Calculated properties

DFT-LDA run on TaNbWMo (Cmmm, orthorhombic) (remark: doubtful: it includes the strain energy of another functional's geometry) finished: energy relative to the ordered P4mm structure = 1.101 meV atom⁻¹